First-principles data

MgYScIn [F-43m] was studied in HSE06, where its unit cell volume equals 390.0 Å³ and its number of formula units Z equals 4.

Within r2SCAN, Cd2InSn [P21/m] is found to have a unit cell volume (Z = 2) of 198.7 Å³.